[DFT (r2SCAN)] NiCa2C2 (#164): unit cell volume (Z = 1) = 85.72 Å³
[PET-OMat-S (machine-learned potential)] Ga3NiPt2Ti3 (#189): unit cell volume (9 atoms) = 137.2 Å³, volume per atom = 15.25 Å³